First-principles data

compound	space group	case	method	remark	result
Rb2AuCuSe2	C2/m	on the lattice of Cs2AuCuSe2	TASK	-	theoretical VBM–CBM gap 2.43 eV
Zn3Ir3Co2	Pmmm	1 + 1 superlattice	r2SCAN	-	mean density of states in a window of roughly ±0.4 eV centred on E_F 0.763 states/eV per atom; spin polarization near the Fermi level -44.86 %; largest local spin magnetic moment μ_spin 2.171 μ_B
Cd2Sn2AsP2Sb	C2	-	r2SCAN	-	density 5.275 g/cm³; average nearest-neighbor distance ⟨d_NN⟩ 2.602 Å; lattice parameter along the a axis 13.51 Å; cell parameter along the b axis 6.085 Å; unit-cell parameter c 6.180 Å; β (conventional cell) 116.7 degrees
monoclinic Ga2Au2Pd	C2/m, no. 12	-	r2SCAN	-	incompressibility 115 GPa
β-GaS	P63/mmc	B substituting for Ga, 1 in 16	HSE06+D3(BJ)	doubtful: it includes the strain energy of another functional's geometry	substitution energy 1.57 eV
cubic CrScF6(100)	Fm-3m, no. 225	terminated by F over ScCrF4, from the bulk band edges	HSE06	-	surface IP 10.15 eV
monoclinic Zn3PI3	Pm, no. 6	-	LDA	-	volume 28.1 Å^3/atom
RuAl (100) deposited on ZnSiAs2 (100)	-	-	r2SCAN+rVV10 with HSE06 band edges	this method failed a lab check: a barrier's change between two metals on one substrate	barrier height Φ_Bn 0.983 eV; barrier height Φ_Bp 0.711 eV
monoclinic Th2BO8P	P21/c, no. 14	-	r2SCAN shifted to the HSE06 gap	-	threshold energy for direct absorption of 1 per micrometer 6.70 eV; theoretical absorption edge offset above E_g 0.04 eV; threshold energy for direct absorption of 10 per micrometer 6.92 eV; optical absorption coefficient for vertical transitions at a wavelength of 589 nm 0.00 per μm; ideal solar cell efficiency for a 0.5 μm thick absorber with direct absorption only 0.0 %
Mg3Nb2O8	C2/m	-4.5% uniaxial strain along [001], other dimensions held	r2SCAN	-	lowest zone-centre optic mode frequency (negative when imaginary) 127.9 cm⁻¹
tetragonal AlF3	P4/nmm, no. 129	interstitial H (H_{i})	HSE06	-	(-1/+1) CTL above the VBM 6.88 eV; (-1/+1) CTL below the CBM 3.15 eV
I-42d ZnSnP2(100) on Cmce Bi2TeO6(010)	-	-	r2SCAN+rVV10	-	ideal work of separation 1.63 J/m²; closest atomic contact across the interface 1.55 Å; interfacial dipole shift -0.26 eV
rhombohedral Ru3NiSb12	R-3, no. 148	-	r2SCAN+rVV10	-	ρλ along the worst axis 41.7 ×10⁻¹⁶ Ω m²
VPd3	Pm-3m	-	r2SCAN	-	total magnetic moment per atom 0.35 μB/atom
orthorhombic Sn3AgRh4La2	C222, no. 21	substitutional Pb on the Sn site (Pb_{Sn}) (8-fold site), 1 in every 9 substituted	r2SCAN-L	doubtful: it includes the strain energy of another functional's geometry	substitution energy 0.56 eV
Mo (111)/Ni2In3 (0001) stack	-	-	r2SCAN+rVV10	-	ideal work of separation 4.15 J/m²; closest atomic contact across the interface 2.73 Å; work function of Mo minus that of Ni2In3 -0.35 eV